At the the relaxation of a second structure type (r2SCAN+rVV10) level, LiAt (space group F-43m) shows an Eg(rock salt) − Eg(starting phase) at the DFT level of -0.19 eV and a volume change on transformation to the rock-salt structure of -16.9 %.